## zinc chromium oxide Zn2Cr3O8 in P-1
r2SCAN+U results
E above hull: 81 meV atom⁻¹
volumetric mass density: 5.01 g/cm3

## intermetallic La2PtGa7 in P4mm
r²SCAN results
total DOS at the Fermi energy calculated with SOC: 0.26 per eV per atom

## RbBiSiS4 in P21/c
r2SCAN+rVV10 results
Bi NQCC (absolute value): 128 MHz
highest-frequency Bi NQR line: 21.2 MHz
principal EFG component Vzz at the Si site: 1.07 ×10²¹ V/m²
EFG asymmetry parameter η at the Si site: 0.97

## CdHgSeTe in R3m
HSE results
theoretical band gap Eg: 0.18 eV

## intermetallic Ti6Ru5Ir in Immm
r²SCAN results
resistivity × MFP, worst axis: 21.4 ×10⁻¹⁶ Ω m²

## Hf2N2Se in P63/mmc, Se-site vacancy
r2SCAN with HSE06 band edges results
remark: further charges may be stable
emission FWHM at room temperature for hole capture in charge state +1: 0.37 eV

## strontium bismuth tin sulfide SrBi2SnS6 in R3, at a temperature of 300 K
r2SCAN+rVV10 results
50% thermal conductivity accumulation frequency: 30 1/cm
90% thermal conductivity accumulation frequency: 101 1/cm

## SnGe2O6 in P-31m
HSE results
theoretical band gap Eg: 3.42 eV

## sodium beryllium antimonide NaBeSb in P63/mmc, at a temperature of 300 K
r²SCAN results
median speed of heat-carrying phonons along the highest-κ direction: 2.3 km s⁻¹
τ_median of heat carriers along the axis of largest κ: 12 ps

## monolayer MoTe2 on In(101)
r2SCAN+rVV10 results
unrelaxed work of adhesion: 0.433 J m-2
equilibrium interlayer distance deq: 3.40 Å
contact work function: 3.92 eV
VL shift on addition of the two-dimensional layer: 0.152 eV

## barium copper iridium oxide BaCuIrO5 in P-1
HSE results
maximum magnitude of the atomic-sphere moment μ(Ir): 1.10 Bohr magnetons
maximum magnitude of the atomic-sphere moment μ(Cu): 0.64 Bohr magnetons
maximum magnitude of the atomic-sphere moment μ(O): 0.22 Bohr magnetons

## intermetallic VW in Imma
r²SCAN results
color coordinate L*: 79
CIE 1976 a* coordinate: 2
yellowness (b*): -1
C*: 2